According to HSE06 with spin–orbit coupling, CuPtGaO4 [Imma, orthorhombic] has a undoped Seebeck coefficient (900 K) of -730 μV/K.

At the r2SCAN level, CaRuPb2O6 [R-3, rhombohedral] (under uniaxial strain of +3% in the [1-100] direction) shows a volume of 14 Å³/atom.

At the r2SCAN level, La5NiZn2 [Pbam, orthorhombic] shows a colour CIELAB (L*) of 83, a colour CIELAB (a*) of -4, a colour CIELAB (b*) of 6 and a colour CIELAB (C*) of 7.

According to PBEsol, ordered Hf0.5Ti0.5B2 [Pmmm, orthorhombic] has a lowest optical phonon at the zone centre (negative if imaginary) of 239.2 cm⁻¹, an electron-phonon coupling constant λ of 0.111 and an electrons' mean free path at 300 K of 40.51 nm.

At the r2SCAN level, sulvanite Cu3NbS4 [P-43m] (at 300 K) shows a cubic forces at classical thermal displacements percent of harmonic of 17, a four phonon percent of heat carrying phonons scattering of 9 and a tunnelling percent of conductivity of 3.

At the r2SCAN with HSE06 band edges level, In at a substitutional site in type-II clathrate germanium (Wyckoff site 96g, x = 0.07, y = 0.07, z = 0.37) shows a unpaired electrons (charge 0) of 1 and a unpaired electrons (charge -1) of 0.00.

According to r2SCAN shifted to the HSE06 gap, RbCr3S5 [C2/m, monoclinic] has a calculated onset above band gap of 0.45 eV, an onset of direct absorption at 10 per μm of 2.71 eV, a direct absorption at 589 nm of 0.00 per μm and an efficiency of an ideal solar cell 0.5 μm thick by direct absorption of 9.8 %.

According to r2SCAN+D3(BJ), NbPtS2Se2 [Pm, monoclinic] (external pressure of 1 GPa) has a lattice constant a of 5.798 Å, a lattice constant b of 3.503 Å, a lattice constant c of 5.911 Å, a density of 7.055 g/cm³, a mean distance to the nearest neighbour of 2.454 Å and a shortest distance from Pt to its first shell of neighbours of 2.406 Å.

At the r2SCAN+rVV10 level, TaNbCS2 [P3m1, trigonal] shows an electrons per atom (filled shells, Ta 5d) of 3.7, an electrons per atom (filled shells, Nb 4d) of 4.0, an electrons per atom (filled shells, C 2p) of 3.3, a band centre from the Fermi level (filled shells, C 2p) of -4.83 eV, an electrons per atom (filled shells, S 3p) of 4.4 and a band centre from the Fermi level (filled shells, S 3p) of -3.52 eV.

According to r2SCAN, L12 NbZn3 [Pm-3m] has a vibrational free energy (50 K) of 31 meV/atom, a vibrational free energy (100 K) of 27 meV/atom, a vibrational free energy (200 K) of 10 meV/atom, a vibrational free energy (298 K) of -19 meV/atom, a vibrational free energy (600 K) of -149 meV/atom and a vibrational free energy (1000 K) of -382 meV/atom.

At the r2SCAN level, La2H4S [R-3m, rhombohedral] (for T = 600 K) shows a cubic forces at classical thermal displacements percent of harmonic of 24, a four phonon percent of heat carrying phonons scattering of 9 and a tunnelling percent of conductivity of 4.

At the r2SCAN+rVV10 level, Rb3AmP2S8 [P21, monoclinic] shows a volume of 26 Å³/atom.

At the HSE06 level, a (11-20)-oriented surface of Sc3HfPd4 [R-3m, rhombohedral] (6.9 Å thick film) shows a density of states within about 0.2 eV of the Fermi level of 0.475 states/eV per atom.

At the r2SCAN level, chalcopyrite TlCuSe2 shows a formation energy of -0.3 eV/atom. Experimentally, it has a formation enthalpy of -97.2 kJ/mol (298 K, EMF).

According to r2SCAN with HSE06 band edges, a missing O atom in silver(III) oxide (Ag2O3) [Fdd2, orthorhombic] (16b site (0.02, 0.33, 0.12)) (remark: further charges may be stable) has a zero phonon line (hole capture at charge +1) of 0.90 eV, a relaxation energy (hole capture at charge +1) of 0.01 eV, an emission peak if radiative (hole capture at charge +1) of 0.89 eV and an emission width at 300 K (hole capture at charge +1) of 0.05 eV.

According to r2SCAN, W3Ni3BP2 [P-62m, hexagonal] has a volume of 12 Å³/atom.